First-principles data

According to r2SCANh, lacunar spinel GaV4S8 in F-43m, #216 has a total magnetic moment of 7.00 μB per formula unit.
According to r²SCAN, ScCu2Tl in Fm-3m, #225 has a total magnetic moment of 0.00 μB per formula unit.
According to r²SCAN, inverse Heusler Co2NiGa (remark: another spin order may be lower) has a total magnetic moment of 3.99 μB per formula unit.
According to r2SCAN+D4, matlockite-type bismuth(III) oxybromide has a total magnetic moment of 0.00 μB per formula unit.
According to PBE, lutetium sesquioxide (Lu2O3) in Pbcn, #60 has a total magnetic moment of 0.00 μB per formula unit.
According to r²SCAN, matlockite-type barium bromide fluoride in P4/nmm, #129 has a total magnetic moment of 0.00 μB per formula unit.
At the r2SCAN+rVV10 level, Mg2CdZn2S5 in I-4m2, #119 shows a total magnetic moment of 0.00 μB per formula unit.
At the r²SCAN level, Gd2HgO4 in C2/m (remark: the magnetic order is undecided) shows a total magnetic moment of 0.00 μB per formula unit.
At the r²SCAN level, Sr2Ca2Cu3GaO9 in Ima2, #46 shows a total magnetic moment of 0.00 μB per formula unit.
At the r2SCAN+U level, Cs2Ag2Cr3O11 in P1, #1 shows a total magnetic moment of 0.00 μB per formula unit.
According to r2SCAN+U, Ag3FeSc3RhO9 in Pmm2, #25 has a total magnetic moment of 0.00 μB per formula unit.
At the PBE level, Mg3MnNi2 in Fd-3m, #227 shows a total magnetic moment of 3.44 μB per formula unit.
At the PBEsol+SOC level, MgZnPbMnO6 in R3, #146 (remark: another spin order may be lower) shows a total magnetic moment of 3.00 μB per formula unit.
At the AM05+U level, CaNiO3 in Pm-3m, #221 (remark: doubtful) shows a total magnetic moment of 0.03 μB per formula unit.
At the r²SCAN level, Hf4CoGa in P4/mcc, #124 shows a total magnetic moment of 0.00 μB per formula unit.
According to r2SCAN+U, NaNi2O4 in R-3m, #166 has a total magnetic moment of 0.00 μB per formula unit.
At the r2SCANh level, Ag2VCO2F6 in P-1, #2 (remark: the magnetic order is undecided) shows a total magnetic moment of 0.00 μB per formula unit.
According to r²SCAN, K2Be5H12 in P-4, #81 has a total magnetic moment of 0.00 μB per formula unit.
At the MS0 level, Pt2CoNi2Al3 in R3m, #160 (remark: another spin order may be lower) shows a total magnetic moment of 1.51 μB per formula unit.
According to r²SCAN, AlB2-type niobium diboride in P6/mmm, #191 has a total magnetic moment of 0.00 μB per formula unit.
At the r²SCAN level, SrCa3Lu8O16 in P-4m2, #115 shows a total magnetic moment of 0.00 μB per formula unit.
According to PBEsol+SOC, MnAl2B2 in P4/mbm, #127 (remark: another spin order may be lower) has a total magnetic moment of 0.77 μB per formula unit.
According to r2SCAN+U, Cs2TlUCl8 in P2/m, #10 has a total magnetic moment of 1.00 μB per formula unit.
According to PBE, HfVO4 in Pmc2_1, #26 (remark: another spin order may be lower) has a total magnetic moment of 1.00 μB per formula unit.
At the r²SCAN level, Ca5(O2)(PO4)3 in P6_3/m, #176 shows a total magnetic moment of 1.00 μB per formula unit.
At the r2SCAN+rVV10 level, Eu2WO2N2 in I4/mmm, #139 (remark: the magnetic order is undecided) shows a total magnetic moment of 13.72 μB per formula unit.
At the LDA level, CrAs2Se6 in R3, #146 (remark: another spin order may be lower) shows a total magnetic moment of 2.02 μB per formula unit.
According to r2SCAN+rVV10, elpasolite Rb2NaNiF6 (remark: doubtful: the run may have ended in a false, metastable or unconverged electronic or spin state) has a total magnetic moment of 3.00 μB per formula unit.
At the r2SCAN+rVV10 level, K2CaHgSbAs in Pmc2_1, #26 shows a total magnetic moment of 0.00 μB per formula unit.
According to WC, La2Cr2O3Se2 in I4/mmm, #139 (remark: not the ground state) has a total magnetic moment of 7.93 μB per formula unit.
According to r2SCAN+rVV10, Na3Li3Zn2NiO6 in P31m (remark: another spin order may be lower) has a total magnetic moment of 2.00 μB per formula unit.
At the HSE06 level, Cu3Au-type Ni3In (remark: doubtful: the run may have ended in a false, metastable or unconverged electronic or spin state) shows a total magnetic moment of 1.35 μB per formula unit.